First-principles data

At the r2SCAN meta-GGA level, MoN (molybdenum mononitride) (space group Cmce) shows a magnetic moment of 0.00 μB per formula unit.
At the r2SCAN+rVV10 level, RuCuO5 (space group P21212) shows a magnetic moment of 0.00 μB per formula unit.
At the r2SCAN+rVV10 level, MnSbClF4 (space group P-1) shows a magnetic moment of 0.00 μB per formula unit.
At the BLYP level, cubic Laves phase Al2Gd shows a magnetic moment of 7.30 μB per formula unit.